Within WC, ordered Sr1.5Ca0.5Ga [P4/mmm] is found to have a unit cell volume (6 atoms) of 201.8 Å³.
RbLaSnBr6 [P312] was studied in PBEsol, where its unit cell volume (9 atoms) equals 366.1 Å³.
Within r²SCAN, KNa2PO4 [I-42m] is found to have a unit cell volume of 221.3 Å³ and a number of atoms in the cell of 16.
Within r2SCAN+rVV10, CoNiCd2 [P4/mmm] is found to have a unit cell volume of 59.65 Å³ and a number of formula units Z of 1.
Within rSCAN, SrGa2Se4 (strontium selenogallate) [Cccm] is found to have a unit cell volume of 761.6 Å³, a number of atoms in the cell of 28 and a volume per atom of 27.20 Å³.
stibioclaudetite (SbAsO3) [P2_1/c] was studied in r2SCAN+rVV10, where its unit cell volume equals 317.2 Å³ and its number of formula units Z equals 4.
Hg4CdSe4Te [Imm2] was studied in Stillinger-Weber (force field), where its unit cell volume equals 583.6 Å³, its number of atoms in the cell equals 20 and its volume per atom equals 29.18 Å³.
Within MACE-MPA-0 (machine-learned potential), tetragonal yttrium dicarbide [I4/mmm] is found to have a unit cell volume of 83.79 Å³, a number of atoms in the cell of 6 and a volume per atom of 13.97 Å³.
Within PBE, MgCd2Te3 [P3m1] is found to have a unit cell volume of 213.8 Å³ and a number of formula units Z of 1.
InGaSe3 [P6_1] was studied in r2SCAN+rVV10, where its unit cell volume (Z = 6) equals 796.2 Å³.
Na2S3 [Cmc21] was studied in r²SCAN, where its unit cell volume equals 423.8 Å³ and its number of atoms in the cell equals 20.
Within PET-OMat-S (machine-learned potential), Mn2Fe2Ni3 [R3m] is found to have a unit cell volume (hexagonal axes) of 224.1 Å³, a number of formula units Z of 3 and a volume per atom of 10.67 Å³.
Within r²SCAN, ordered Ge0.25Sn0.75 [I-42d] is found to have a unit cell volume (16 atoms) of 510.9 Å³.
Within r2SCAN+D3(BJ), Al2Ga3N3O3 [Pmm2] is found to have a unit cell volume (11 atoms) of 129.4 Å³ and a volume per atom of 11.77 Å³.
Within r²SCAN, Hg3AsS4F [P63mc] is found to have a unit cell volume of 443.2 Å³ and a number of formula units Z of 2.
MgYAu2 [P4/mmm] was studied in r²SCAN, where its unit cell volume equals 81.55 Å³ and its number of formula units Z equals 1.
Within r²SCAN, Sr3O2(SO4) [P-1] is found to have a unit cell volume (Z = 8) of 1207 Å³.
Mg6Ni2Rh [Immm] was studied in r²SCAN, where its unit cell volume equals 609.1 Å³ and its number of formula units Z equals 4.
Within r²SCAN, MgIrO4 [I41md] is found to have a unit cell volume of 258.5 Å³ and a number of formula units Z of 4.
Be4TeO7 [F-43m] was studied in PBE, where its unit cell volume (48 atoms) equals 449.3 Å³.
Within r²SCAN, BaRuO4 [P2_1] is found to have a unit cell volume of 188.0 Å³, a number of atoms in the cell of 12 and a volume per atom of 15.67 Å³.
ordered Ga0.5In1.5O3 [R3] was studied in PBE, where its unit cell volume (hexagonal axes, 30 atoms) equals 372.3 Å³.
NbWGaC [Pm] was studied in r²SCAN, where its unit cell volume (Z = 2) equals 109.8 Å³.
skutterudite cobalt triphosphide was studied in r2SCAN0, where its unit cell volume (Z = 8) equals 447.0 Å³.
Within r2SCAN+SOC, CdAu2Al [P4/mmm] is found to have a unit cell volume of 70.16 Å³ and a number of atoms in the cell of 4.
Within r²SCAN, Zn3BeS4 [I-42m] is found to have a unit cell volume (Z = 2) of 290.2 Å³.
cubic silver oxide [Pn-3m] was studied in LDA, where its unit cell volume (Z = 2) equals 99.49 Å³ and its volume per atom equals 16.58 Å³.
Within PET-OMat-S (machine-learned potential), FeCo2Pt [P-6m2] is found to have a unit cell volume (Z = 1) of 50.17 Å³.
Within SevenNet-l3i5 (machine-learned potential), LaScAl2O6 [R32] is found to have a unit cell volume (hexagonal axes, 30 atoms) of 314.8 Å³.
Within OFR2, SrPtP2 [P2/m] is found to have a unit cell volume (4 atoms) of 85.44 Å³.
Within r²SCAN, CoPdNiSi6 [Imm2] is found to have a unit cell volume (Z = 2) of 245.6 Å³ and a volume per atom of 13.64 Å³.
pyrite-type TiO2 [Pa-3] was studied in r2SCAN+D3(BJ)-ATM, where its unit cell volume equals 114.0 Å³ and its number of atoms in the cell equals 12.